formula, space group, case, functional, remark, result
film of rhombohedral Y6WO12(10-11) on orthorhombic SrCO3(100), -, -, r²SCAN+rVV10 with HSE06 band edges, -, valence band discontinuity ΔEv (positive if higher in Y6WO12) 0.155 eV; conduction band discontinuity ΔEc (positive if higher in Y6WO12) -1.83 eV
Mg6Sn2Si, No. 71, mobile holes (h⁺), r²SCAN + SOC, "The undoped crystal's own electrons and holes change the coefficient by 10 μV/K or more up to 10¹⁸ per cm³ at 300 K, up to 10¹⁹ at 600 K and up to 10²⁰ at 900 K, and the second set's often at heavier doping and lower temperature too. Those values, of which some even have their sign reversed, hang on the gap, and on giving electrons and holes the same relaxation time. r2SCAN usually makes a gap too narrow. HSE06 gives these bands a gap of 0.26 eV", "S (900 K, doping 1e+18 cm⁻³) -100 μV/K; S (900 K, doping 1e+19 cm⁻³) -50 μV/K; S (900 K, doping 1e+20 cm⁻³) 186 μV/K; S (900 K, doping 1e+21 cm⁻³) 99 μV/K"
Ruddlesden-Popper dicalcium manganate, No. 142, -, r²SCAN+U, -, bulk modulus K 156 GPa
trigonal CaZn2P2(0001) on a monoclinic MgWO4(010) substrate, -, -, r²SCAN+rVV10, -, work of separation (WoS) 0.51 J/m^2; minimum atom–atom distance between film and substrate 2.22 Å; interface dipole (ID) 0.87 eV
La7Mg, Fm-3m, -, DFT-r2SCAN, -, ΔHf -0.03 eV per atom
YZn3N3, No. 194, -, DFT-r2SCAN, -, first-order pressure coefficient of the electronic gap 21.4 meV/GPa; theoretical ∂Eg/∂(ln V) -3.34 eV; theoretical derivative of the smallest direct gap with respect to ln V -3.34 eV; bulk modulus under hydrostatic loading 156 GPa
ordered CdSe0.25S0.75, No. 215, -, DD-RSH-CAM with spin-orbit coupling, -, "theoretical smallest vertical gap relative to the band gap Eg, both from DD-RSH-CAM 0.00 eV"
ZnBeS2, No. 160, at 600 K, DFT-r2SCAN, -, a-axis lattice thermal conductivity 12 W/(m K); κ_lat (b axis) 12 W/(m K); LTC along the c-axis 9.4 W/(m K)